Simulation summary

Task: estimate the DFT-r2SCAN result for ZrVGe in I4/mmm.
Answer: pressure shift rate of the highest-frequency vibrational mode 3.7 cm-1/GPa, Grüneisen parameter of the highest-frequency mode 1.69, lowest mode Grüneisen constant from 50 cm-1 upwards 1.0 and K 132 GPa

Task: estimate the DFT-r2SCAN result for La2PdSn6 in Amm2.
Answer: unscreened free-electron (Drude) plasma energy 3.40 eV, minimum unscreened plasma energy over polarizations 1.76 eV, position of the lowest plasmon resonance 12.94 eV, plasmonic quality factor −ε_1/ε_2 at 633 nm 0.05, solar absorptivity of the opaque material 40 % and visible transmittance T_vis at a film thickness of 10 nm 25 %

Q: What does PET-MAD-S 1.6 (machine-learned potential) give for BaSr5SPo3Te2 in Cm?
A: The lowest zone-center optical phonon frequency (negative if imaginary) is 37.90 cm^-1.

Task: estimate the DFT-r2SCAN result for melt-quenched amorphous Fe51Co34B15 (remark: a learned potential made the glass).
Answer: constant-volume specific heat (harmonic approximation, 500 K) 0.473 J/(g K) and constant-volume specific heat (harmonic approximation, 600 K) 0.481 J/(g K)

Task: estimate the DFT-r2SCAN result for 155Gd Mössbauer spectroscopy of Gd3Rh2Cd3 in P-62m.
Answer: isomer shift δ at the Gd site referred to a source embedded in SmPd3 0.24 mm/s, e²qQ for Gd 5.29 mm/s, electric field gradient (EFG) V_zz at gadolinium nuclei 12.0 ×10²¹ V/m² and gadolinium electric field gradient (EFG) asymmetry parameter 0.08

Task: estimate the DFT-r2SCAN result for Zr2Au3 in I4/mmm.
Answer: zirconium electric field gradient (EFG) asymmetry parameter 0.00, absolute value of eQV_zz/h at the zirconium nucleus 1.04 MHz and highest ν_NQR(Zr) 0.312 MHz

Task: estimate the SevenNet-0 (machine-learned potential) result for CdLaSn in P6_3/mmc.
Answer: isotropic shear modulus μ (Hill approximation) 10.16 GPa, polycrystalline Young's modulus (Hill) 28.32 GPa, C11 75.77 GPa, C12 54.39 GPa, C13 39.32 GPa and C33 38.32 GPa

Q: What does r2SCAN+rVV10 with dielectric-dependent hybrid r2SCAN band edges give for a GaAs(100) (F-43m)/GaP(100) (F-43m) junction, fit 2?
A: The barrier height for holes going from the film to the substrate is 0.50 eV.

Q: What does DFT-r2SCAN give for ScTiIr in P-62m?
A: The E_form is -0.81 eV atom⁻¹.

Task: estimate the DFT-r2SCAN result for the (110) surface of Ti2Ni in Fd-3m (ending in Ti3Ni2 over Ti2Ni and, on the other side, ending in Ti2Ni over Ti).
Answer: average surface energy 2.18 J m-2 and azimuthally averaged mean surface stress (tensile > 0) 1.4 N/m

Task: estimate the r2SCAN+rVV10 result for RuIn3(101) (P4_2/mnm) covered by GeS(001) (Pnma).
Answer: work of separation per unit area 1.18 J m-2, minimum interfacial distance 2.28 angstrom and interfacial dipole energy -0.07 eV

Task: estimate the DFT-HSE06 result for a Cu-for-Rh substitution in Mg3Rh2PdIn3 in P-62m (1 in 6).
Answer: electronic density of states near the Fermi level (within about 0.4 eV) 0.343 states/eV per atom